## Ta₃HfMn₂Sb₂ (Pm)
SevenNet-l3i5 (machine-learned potential) results
conventional cell volume: 144.0 Å³
number of formula units Z: 1
volume per atom: 18.00 Å³